According to hybrid DFT (HSE06), Cd₃Te₂S (space group #9) (carriers: holes) has a hole mass mh along the lowest-mass direction with the HSE06 hybrid functional of 0.33 m₀, a largest principal hole effective mass (HSE06) of 1.17 m₀, an assured HSE06 hole DOS effective mass of 0.57 m₀, a HSE06 hole complexity factor of 1.0, an assured hole Fermi surface complexity factor (HSE06) of 1.0 and a min[E_VB1(k) − E_VB2(k)] for the top two valence bands near the VBM (HSE06) of 0.07 eV.